| Crystal | Case | Functional | Remark | E(Si site, interior of Si) − E(main interface site) [eV] | Substitutional dopant energy in the sixth silicon atomic layer from the interface, referenced to the primary interface site [eV] | E_rel (substitutional, Si atomic layer 3, main interface site = 0) [eV] | Energy for Si-site substitution in the second atomic layer of Si with respect to the main interfacial site [eV] | Site energy w.r.t. the main interface site (substitutional, 1st Si atomic layer) [eV] | Energy on the Si site in the first atomic layer of NiSi2 relative to the main interface site [eV] |
|---|---|---|---|---|---|---|---|---|---|
| Ge-doped type-B NiSi2/Si(111) interface (Ge on Si site) | incorporated dose: 1.95x10^14 at/cm2 | DFT-r2SCAN | an idealized interface; this method failed its lab check | 0.01 | 0.01 | 0.01 | 0.01 | 0.00 | 0.19 |